Computed values

crystal, symmetry, case, functional, remark, result, lab value
NaLaSe2, R-3m, -, r²SCAN and r²SCAN+rVV10, -, ε_inf 5.37; lattice contribution to the permittivity ε_latt 8.01; index of refraction 2.32; birefringence 0.258; optical reflectivity at photon energies below E_g 0.158; electronic polarizability 15.9 Å³ per formula unit, -
monoclinic AlLa2MnS6, "P21/c, monoclinic", -, DFT-r2SCAN, -, elastic constant C11 94.2 GPa; elastic constant C12 48.9 GPa; elastic constant C13 58.8 GPa; elastic constant C22 92.7 GPa; elastic constant C23 53.0 GPa; elastic constant C33 143 GPa, -
YInSe3, R3m, at 300 K, r²SCAN+rVV10, -, median speed of the phonons responsible for heat conduction along the hardest heat-flow direction 1.2 km s⁻¹; median lifetime of heat-carrying phonons along the direction of lowest thermal conductivity 46 ps, -
NaCuH3, P-1, -, r²SCAN + SOC, -, r2SCAN band gap with spin-orbit coupling 1.70 eV, -
tetragonal Hf2N4NbZr, "P4/mmm, tetragonal", -, SevenNet-0 (machine-learned potential), -, wavenumber of the lowest-lying optical phonon at the Brillouin zone centre (negative if imaginary) -66.35 1/cm, -
tetragonal Mn4Ta5W, "P4/mmm, tetragonal", -, DFT-r2SCAN, -, Drude plasma frequency 4.38 eV; √⟨v_F²⟩ 4.62 ×10⁵ m/s; ρ_0 × λ 13.6 ×10⁻¹⁶ Ω m²; minimum plasma frequency 3.59 eV; maximum Drude plasma frequency 4.73 eV; resistivity–mean free path product along the best axis 11.3 ×10⁻¹⁶ Ω m², -
Ag2ZnSnTe2S2, Fmm2, "(111) surface, ending in half a plane of Te over Sn and, on the other side, ending in half a plane of Te over Ag", r²SCAN+rVV10, -, mean surface energy γ 0.49 J m-2; directionally averaged mean tensile surface stress f 0.1 N/m, -
tetragonal Co3Fe4Rh, "P4/mmm, tetragonal", -, DFT-r2SCAN, -, on-site magnetic moment m_Fe 3.18 μB; on-site magnetic moment m_Rh 1.02 μB, -
orthorhombic BaITe, "Immm, orthorhombic", -, r²SCAN+rVV10, -, mean atomic volume 43.3 Å³ per atom, -
Y2Cu2O5, Pmmn, -, r²SCAN+U, -, density ρ 5.12 g/cc; energy above the convex hull of competing phases 55 meV/atom, -
orthorhombic Ce2FeGe4, "Amm2, orthorhombic", -, DFT-PBEsol, -, DOS near E_F (about ±0.2 eV) 1.456 states/eV per atom; spin polarisation of the electronic states near the Fermi level -20.71 %; largest local magnetic moment (spin contribution) 0.918 μB, -
rhombohedral MoO6TiV2, "R3, rhombohedral", -, DFT-HSE06, -, calculated E_g 1.60 eV, -
triclinic K2CdCr2O8·2H2O, "P-1, triclinic", -, r²SCAN shifted to the HSE06 gap, -, refractive index at 589 nm at 14° to the c axis 1.90; refractive index at 589 nm for light polarized at 18° to a 1.91; refractive index at 589 nm nearly normal to the ac plane 1.93, -
tetragonal AuPdTi3, "I4mm, tetragonal", -, DFT-r2SCAN, -, Ti 3d orbital occupancy per atom 2.9; Ti 3d-band center vs. E_F (occupied states) -1.30 eV; Pd 4d orbital occupancy per atom 9.3; Pd 4d-band center vs. E_F (occupied states) -3.38 eV; Au 5d orbital occupancy per atom 9.6; Au 5d-band center vs. E_F (occupied states) -5.21 eV, -
La2SiO5(100) with a Tl(0001) overlayer, -, -, r²SCAN+rVV10, this method failed a lab check: a work of adhesion's change between two substrates, work of interfacial separation per unit area 0.61 J m-2; work of adhesion (lesser of the work of separation and twice the metal surface energy) 0.61 J m-2; angle of contact 72 deg, -
orthorhombic MgP2, "Cmce, orthorhombic", -, r²SCAN + SOC, "The undoped crystal's own electrons and holes change the coefficient by 10 μV/K or more up to 10¹⁸ per cm³ at 900 K, and the second set's often at heavier doping and lower temperature too. Those values hang on the gap, and on giving electrons and holes the same relaxation time. r2SCAN usually makes a gap too narrow. HSE06 gives these bands a gap of 1.30 eV", intrinsic Seebeck coefficient at 600 K -421 μV/K; intrinsic Seebeck coefficient at 900 K -300 μV/K, -
orthorhombic Cd2Co, "Fddd, orthorhombic", -, PBEsol+DMFT, -, largest long-lived d-shell local moment in the paramagnetic state 0.838 μB; max. d-shell μ_inst 1.511 μB; mass enhancement m*/m 2.651, -
hexagonal BaGa4Ni6, "P-6m2, hexagonal", -, DFT-r2SCAN, -, absorptive part of the interband relative permittivity at 3 eV 11; absorptive part of the interband relative permittivity at 5 eV 6.8, -
MnIr3Al2, P4/mmm, -, DFT-r2SCAN, -, absorptive part of the interband relative permittivity at 3 eV 14; absorptive part of the interband relative permittivity at 5 eV 9.4, -
cubic Mn5Mo, "F-43m, cubic", -, DFT-r2SCAN, -, reflectance (λ = 450 nm) 60 %; reflectance (λ = 550 nm) 63 %; reflectance (λ = 633 nm) 65 %; reflectance (λ = 650 nm) 65 %, -
orthorhombic Mg2Rh4Si3, "Cmce, orthorhombic", -, DFT-r2SCAN, -, calculated E_g 0.00 eV, -
orthorhombic AgCd2InS2Se2, "Fmm2, orthorhombic", on the lattice of NaCd2InSe2S2, DFT-r2SCAN, -, wavenumber of the lowest-lying optical phonon at the Brillouin zone centre (negative if imaginary) 41.50 1/cm, -
orthorhombic CdO10Pb6Te, "C2221, orthorhombic", "(011) surface, outermost layer 2 Pb (out of Pb2O2), subsurface 2 O (out of Pb2O2) and PbO", DFT-r2SCAN, -, occupied surface-state level above the bulk VBM 0.14 eV; mean tensile surface stress (τ_11 + τ_22)/2 0.2 N/m, -
tetragonal DyF8GdLi2, "I-4, tetragonal", -, r²SCAN shifted to the HSE06 gap, -, ordinary-ray index of refraction at a wavelength of 589 nm 1.46; c-axis refractive index at 589 nm 1.48, -
tetragonal CuO4PdSr2, "P4/mmm, tetragonal", -, DFT-HSE06, -, largest magnitude of the magnetisation integrated over one Cu-centred atomic sphere 0.68 μB, -
Al2SiO5(001) with a Ni(001) overlayer, -, -, r²SCAN+rVV10, -, interlayer distance at the interface 1.39 Å, -
CaMnTeO6, P312, -, r²SCAN+U, -, Mn spin moment magnitude (with SOC) 2.61 μB, -
tetragonal CaNbRh2, "P4/mmm, tetragonal", -, DFT-r2SCAN, "metallic, and in good metals electrons carry most of the heat", "B/G ratio 2.60; longitudinal speed of sound 4.76 km s⁻¹; transverse wave speed c_T 2.40 km s⁻¹; average elastic wave velocity v_m 2.69 km s⁻¹; Debye temperature T_D 304 K; κ_L,min 0.76 W/m-K", -
beta-GaN, -, +2% biaxial strain in the (110) plane, WC, -, calculated minimum direct energy gap 1.335 eV, "unstrained GaN (cubic, F-43m): band gap 3.3 eV"
Y2RuGa, P4/mmm, -, DFT-r2SCAN, -, Ga 4p orbital occupancy per atom 2.3; Ga 4p-band center vs. E_F (occupied states) -1.96 eV, -
Cs2PuO2Br4, P21/c, -, r²SCAN+rVV10 shifted to the HSE06 gap, -, calculated onset energy in excess of the band gap E_g 0.07 eV; threshold energy for direct absorption of 10 per micrometer 2.83 eV; direct-transition absorption coefficient α(589 nm) 0.00 per μm; theoretical maximum power conversion efficiency of a 0.5 μm thick solar cell from direct absorption 17.4 %, -
orthorhombic GaIn2Ir2, "Ibam, orthorhombic", -, DFT-r2SCAN, -, mean atomic volume 18.1 Å³ per atom, -